Task: estimate the r²SCAN result for cubic BeTa (space group Fd3̄m).
Answer: cell volume (96 atoms) 1256 Å³ and volume per atom 13.08 Å³

Q: What does PBEsol give for rhombohedral LuRbO₂ (space group R3̄m)?
A: The conventional cell volume (hexagonal axes) is 192.3 Å³ and the number of atoms in the cell is 12.

Task: estimate the r²SCAN result for tetragonal Ru₄TaYGe₂ (space group P4/mmm).
Answer: unit-cell volume (Z = 1) 122.7 Å³ and volume per atom 15.34 Å³

Q: What does SevenNet-0 (machine-learned potential) give for LuZnSn (space group Ima2) (remark: doubtful: it relaxed to a cell whose proportions differ from the given one's by over 8%)?
A: The cell volume V (12 atoms) is 266.6 Å³ and the volume per atom is 22.21 Å³.

Q: What does r²SCAN give for Fe2Pt (space group I41/amd)?
A: The unit cell volume is 321.1 Å³, the number of atoms in the cell is 24 and the volume per atom is 13.38 Å³.

Q: What does r²SCAN give for ScAg2O4 (space group I41/a)?
A: The volume of the conventional unit cell (Z = 4) is 323.7 Å³.

Task: estimate the PBE result for hexagonal SnCu (space group P6/mmm).
Answer: cell volume (6 atoms) 119.3 Å³

Task: estimate the PBE result for orthorhombic NbTiCl₆ (space group Fdd2).
Answer: cell volume (64 atoms) 1574 Å³

Task: estimate the LDA result for S (space group C2221).
Answer: volume of the unit cell 174.5 Å³ and number of atoms in the cell 8

Q: What does MACE-MPA-0 (machine-learned potential) give for trigonal Ga₂Au₂ScSr (space group P3̄m1)?
A: The unit cell volume is 133.1 Å³ and the number of formula units Z is 1.

Q: What does r²SCAN give for NaPt3B2 (space group P6/mmm)?
A: The unit cell volume is 84.18 Å³ and the number of atoms in the cell is 6.

Q: What does r2SCAN+rVV10 give for monoclinic BiBa₆B₃S₁₂ (space group P2₁/c)?
A: The volume of the conventional unit cell is 2234 Å³, the number of formula units Z is 4 and the volume per atom is 25.39 Å³.

Task: estimate the PET-OMAD-S (machine-learned potential) result for monoclinic Zn₂HgCdP₂BrCl (space group Cm).
Answer: volume of the unit cell 804.4 Å³ and number of formula units Z 4

Q: What does PBEsol give for rhombohedral SnBaNa₂Cl₆ (space group R3)?
A: The cell volume (hexagonal axes) is 861.3 Å³, the number of formula units Z is 3 and the volume per atom is 28.71 Å³.

Task: estimate the PBE result for tetragonal Re₂O₅F (space group P4/mmm).
Answer: volume of the conventional unit cell (8 atoms) 111.0 Å³

Q: What does r2SCAN+rVV10 give for W7MoSe16 (space group P-6m2)?
A: The unit cell volume is 496.1 Å³, the number of formula units Z is 1 and the volume per atom is 20.67 Å³.

Q: What does r²SCAN give for V4W5 (space group C2/m)?
A: The volume of the unit cell (Z = 2) is 263.8 Å³.

Task: estimate the r²SCAN result for tetragonal Co₂VMg (space group P4/mmm).
Answer: cell volume V 52.08 Å³ and number of formula units Z 1

Q: What does sX-LDA give for cubic InAu (space group Pm3̄m)?
A: The volume of the conventional unit cell is 41.18 Å³ and the number of formula units Z is 1.

Task: estimate the r²SCAN result for AlNbO3 (space group P21).
Answer: unit cell volume (Z = 4) 216.2 Å³

Q: What does r2SCAN+rVV10 give for γ-BeNa₂F₄ (space group Pnma)?
A: The conventional cell volume (28 atoms) is 337.4 Å³ and the volume per atom is 12.05 Å³.

Q: What does GFN1-xTB (tight binding) give for tetragonal TiS₂ (space group I4̄2d) (remark: doubtful: it relaxed to a cell whose proportions differ from the given one's by over 8%)?
A: The unit cell volume (Z = 4) is 263.9 Å³.

Task: estimate the r2SCAN+U result for Mg2Ni5O8 (space group Immm).
Answer: cell volume V 281.1 Å³ and number of atoms in the cell 30

Q: What does PBEsol give for cubic AgPt₇ (space group Fm3̄m)?
A: The volume of the conventional unit cell is 484.4 Å³ and the number of atoms in the cell is 32.